DFT results

Within r2SCAN+D4, Na2LaBiS4 (P2/m) is found to have a lowest zone-center optical phonon frequency (negative if imaginary) of 43.72 cm⁻¹, a mean high-frequency relative permittivity of 6.007 and an orientationally averaged refractive index in the long-wavelength limit of 2.451.

Within r2SCAN+rVV10, monolayer SnS stacked on monolayer Sb2Te3 is found to have an E_bind of 18.7 meV/Å^2, an interlayer distance of 3.37 angstrom and a potential step due to the interface dipole of -0.0650 eV.

AlCrLa2O6 (#12) was studied in r2SCAN+U, where its energy above the convex hull equals 5 meV/atom and its ρ_calc equals 6.63 g/cm3.

Within r2SCAN shifted to the HSE06 gap, Na3B5O9·H2O (Pca21) is found to have a direct optical absorption onset E_onset at 1 μm⁻¹ of 7.61 eV, a calculated energy difference ΔE (absorption onset minus band gap) of 1.05 eV, a direct optical absorption onset E_onset at 10 μm⁻¹ of 8.44 eV, an α_dir(589 nm) of 0.00 per μm and an ideal solar cell efficiency for a 0.5 μm thick absorber with direct absorption only of 0.0 %.

Within r2SCAN+rVV10, La(001) deposited on Mo-terminated Mo2B(001) is found to have a reversible work per unit area to separate the interface into two free surfaces of 2.97 J m⁻², a min(W_sep, 2γ_metal) of 1.68 J m⁻², a Young–Dupré contact angle of 0 deg and an interfacial distance of 2.28 angstrom.

Within WC, LiRbHgTe (F-43m) is found to have a lowest zone-center optical phonon frequency (negative if imaginary) of 45.43 cm⁻¹.

Within r²SCAN, V2CrRu (P4/mmm) is found to have an interband contribution to ε2 at 3 eV of 34 and an interband contribution to ε2 at 5 eV of 10.

the Ag(111)/SrSiO3(10-1) interface was studied in r2SCAN+rVV10, where its closest atomic contact across the interface equals 2.20 angstrom and its interface dipole potential step ΔV equals 0.523 eV.

rock-salt PbPo was studied in HSE06+SOC, where its electrical conductivity per relaxation time σ/τ of the undoped material at 300 K equals 15 ×10¹⁸ per Ω m s, its electrical conductivity per relaxation time σ/τ of the undoped material at 600 K equals 33 ×10¹⁸ per Ω m s and its electrical conductivity per relaxation time σ/τ of the undoped material at 900 K equals 54 ×10¹⁸ per Ω m s.

AlHf2Pt9 (#123) was studied in r²SCAN, where its mean Bader basin volume V_Bader of Hf equals 11.2 Å3, its mean Bader basin volume V_Bader of Pt equals 17.7 Å3 and its mean Bader basin volume V_Bader of Al equals 5.7 Å3.

Within r2SCAN shifted to the HSE06 gap, GaIrNiTi (#216) is found to have a refractive index in the long-wavelength limit of 5.98, an ε_inf of 35.7, a refractive index at 589 nm of 1.79, a direct optical absorption onset E_onset at 1 μm⁻¹ of 1.24 eV, a calculated energy difference ΔE (absorption onset minus band gap) of 0.18 eV and a direct optical absorption onset E_onset at 10 μm⁻¹ of 1.27 eV.

The (110) surface of MgNb2O6 (P42/mnm) (ending in 2 O over O, from the bulk band edges) was studied in r²SCAN, where its E_vac − E_CBM equals 4.96 eV.

Ca6Mn8O23Sr2 (#25) was studied in r2SCAN+U, where its resistivity–mean free path product along the worst axis equals 191 ×10⁻¹⁶ Ω m² and its degree of transport spin polarisation equals 100 %.

a (210)-oriented B12Zr surface (#225) was studied in r2SCAN+rVV10, where its surface energy σ equals 3.14 J m⁻².

CuGaSeTe (#9) was studied in r2SCAN+rVV10 shifted to the HSE06 gap, where its n(589 nm) for E ⊥ bc equals 3.55, its refractive index along the b axis at 589 nm equals 3.60 and its refractive index along the c axis at 589 nm equals 3.72.

A S interstitial (S_i) in Ba2S4Ti (#11) (in the growth environment that most promotes this defect) was studied in r2SCAN+rVV10 with HSE06 band edges, where its formation energy in the +2 charge state with the Fermi level at the valence band maximum equals -0.02 eV, its formation energy in the +1 charge state with the Fermi level at the valence band maximum equals 0.51 eV, its formation energy in the 0 charge state with the Fermi level at the valence band maximum equals 0.54 eV, its formation energy in the -1 charge state with the Fermi level at the valence band maximum equals 3.33 eV and its formation energy in the -2 charge state with the Fermi level at the valence band maximum equals 5.82 eV.

Within TM, Ti8AgPdZn2 (I4/mmm) (remark: doubtful: it includes the strain energy of another functional's geometry) is found to have an enthalpy of formation of -0.20 eV/atom.

Al13Fe2Nb5 (#87) (double counting: fixed, bands: r2scan, kelvin: 600) was studied in r2SCAN+DMFT at 600 K with a fixed double counting, where its proportion of states on the magnetic ions at the poorer edge of the DMFT band gap, defined as 0 if the gap is absent or set by a broad band equals 0.00 %.

La4S3Te2 (#64) was studied in r2SCAN+rVV10, where its interband contribution to ε2 at 3 eV equals 5.0 and its interband contribution to ε2 at 5 eV equals 8.9.

Within r2SCAN+rVV10, the 1T'-MoTe2(001)/TiS2(0001) interface (remark: this method failed a lab check: work of separation) is found to have a work per unit area to separate the interface into two free surfaces of 0.32 J m⁻².

Within r²SCAN, GaGe3Zr2 (#38) is found to have an electric field gradient Vzz at Ga of -6.24 ×10²¹ V/m², a Ga quadrupolar asymmetry parameter ηQ of 0.00, a magnitude of e²qQ/h at the Ga site of 25.8 MHz and a highest ν_NQR(Ga) of 12.9 MHz.

Within r2SCAN+rVV10 with HSE06 band edges, a P-on-S substitution (P_S) in stibnite S3Sb2 (#62) (Wyckoff position 4c at (0.38, 0.25, 0.56)) is found to have a spectral width of the emission at T = 300 K (e⁻ capture, initial q = 0) of 0.37 eV.

CaO3Zr (#63) was studied in r²SCAN, where its enthalpy of formation equals -3.54 eV/atom. When CaO3Zr (perovskite, Pnma) is measured, the formation enthalpy is -1766.9 kJ/mol (298.15 K).

CuF4Tl2 (#139) was studied in r2SCAN shifted to the HSE06 gap, where its direct optical absorption onset E_onset at 1 μm⁻¹ equals 4.14 eV, its calculated energy difference ΔE (absorption onset minus band gap) equals 0.57 eV, its direct optical absorption onset E_onset at 10 μm⁻¹ equals 4.26 eV, its α_dir(589 nm) equals 0.00 per μm and its ideal solar cell efficiency for a 0.5 μm thick absorber with direct absorption only equals 0.0 %.